{"formula": "rhombohedral ordered CaHf0.25Zr0.75S3", "sg": "#146", "xc": "r2SCAN meta-GGA", "calculated bandgap energy [eV]": 2.41}